| compound | functional | remark | work of separation [J/m²] |
|---|---|---|---|
| P6/mmm NdGa2(10-12) on P-4m2 CdZnTe2(100) [zincblende (110)] | r²SCAN+rVV10 | this method failed a lab check: work of separation | 1.46 |